Compound, Symmetry, Theory, Result
Na2Si3O7, P21/c, the Bethe-Salpeter equation (on r²SCAN's bands), E(S1) − E(T1) 179.8 meV; Eb^BSE (lowest singlet exciton) 1.190 eV; energy of the first bright exciton relative to the lowest singlet exciton 3 meV; energy of the first non-dark singlet exciton relative to the lowest singlet 3 meV
ordered Na₀.₅Li₁.₅S, P4/nmm, the Bethe-Salpeter equation (on r²SCAN's bands), E(S1) − E(T1) 10.4 meV; Eb^BSE (lowest singlet exciton) 0.259 eV; energy of the first non-dark singlet exciton relative to the lowest singlet 114 meV